| Compound | Space group | Theory | Result |
|---|---|---|---|
| K₃SiTe₃ | C2/m | r2SCAN+rVV10 shifted to the HSE06 gap | refractive index at 589 nm (at 53° from c) 2.31; refractive index at 589 nm (along b) 2.42; refractive index at 589 nm (at 26° from a) 2.46 |
| Sc₃ZrC₂Te₂ | P3m1 | DFT (r2SCAN) | electrons per atom (filled shells, Te 5p) 4.5; band centre from the Fermi level (filled shells, Te 5p) -3.62 eV |